DFT results

We ran DFT (r2SCAN) on TaNbRe₂ (space group No. 225) (no spin) and found that its E_f is -0.43 eV/atom.

We ran DFT (PBEsol) on LaRuSi3 (space group I4mm) and found that its E_f is -0.77 eV/atom.